First-principles data

Task: estimate the r²SCAN result for Co2Be9Si [P-4m2].
Answer: magnetic moment 0.00 μB/formula unit

Q: What does r²SCAN give for monoclinic Hg1 O6 V2 [C2/m]?
A: The magnetic moment is 0.00 μB/formula unit.

Q: What does r2SCAN+rVV10 give for orthorhombic Cr1 Ga1 S3 [Cmc2_1] (remark: another spin order may be lower)?
A: The magnetic moment is 3.0 μB/formula unit.

Task: estimate the r2SCAN+U result for K4CuSi2O7 [P-1].
Answer: magnetic moment 0.00 μB/formula unit